Formula; Symmetry; Case; Theory; Remark; Result
CdZn5O6; C222, #21; -; RS-DDH+SOC; -; computed minimum direct band gap 2.308 eV
BaCaNH; P63mc; -1.2% uniaxial strain along [0001]; PBEsol; -; computed minimum direct band gap 1.906 eV
tetragonal lanthanum orthovanadate; I41/amd, #141; under 1.5 GPa; DD-RSH-CAM; -; computed minimum direct band gap 6.307 eV
CdMg3S2Te2; Pm, #6; (001) plane strained biaxially by -0.75%; PBEsol; -; computed minimum direct band gap 0.862 eV
AlB2P3; P3m1; -; OFR2; -; computed minimum direct band gap 1.615 eV
COSe; R3m, #160; +4.5% biaxial (10-10) strain at constant perpendicular cell length; LDA; -; computed minimum direct band gap 3.798 eV
Ag2POF5; Imm2, #44; -; evGW0@r2SCAN; -; computed minimum direct band gap 5.588 eV
YTeBr; P4/nmm; on the lattice of YTeCl; HSE06; -; computed minimum direct band gap 1.161 eV
MgZnIn2F6; Fm-3m, #225; -; DD-PBE0; -; computed minimum direct band gap 4.443 eV
HgZn3SeTe3; Amm2, #38; -; HISS; -; computed minimum direct band gap 1.216 eV
MgCd2Se3; P-3m1, #164; -; M05; -; computed minimum direct band gap 2.557 eV
In2AlN3; P-3m1; -; r2SCAN-L; -; computed minimum direct band gap 1.369 eV
HfZr3O8; P1, #1; -; PBE0@PBE; -; computed minimum direct band gap 6.852 eV
Rb2CaMgSb2; P-4m2; -1% uniaxial strain along [001]; evGW0@r2SCAN; -; computed minimum direct band gap 2.293 eV
NaYbSe2; P63/mmc, #194; -; HSE06; 4f levels left out; "computed minimum direct band gap 3.461 eV; hole eff. mass (directional harmonic avg.) 0.433 m_0"
Li4NI; P4/nmm; -; M08-HX; -; computed minimum direct band gap 3.373 eV